DFT results

Calculations on InN with PBEsol on HSE06 bands + SOC yield an in-plane (ab) hole mobility at 300 K of 57.79 cm² V⁻¹ s⁻¹, a hole mobility μh along [001] at 300 K of 48.80 cm² V⁻¹ s⁻¹, a mean mobility of holes parallel to the strained plane at 300 K of 53.30 cm² V⁻¹ s⁻¹ and a component of the hole mobility tensor normal to the strained plane at 300 K of 57.79 cm² V⁻¹ s⁻¹. Experiment gives InN (P63mc) a hole mobility of 30 cm²/(V s) (wurtzite, 300 K).